NaTaO3 [R3m, rhombohedral]; DFT (r2SCAN); volume of the unit cell (hexagonal axes, 15 atoms) 184.5 Å³; volume per atom 12.30 Å³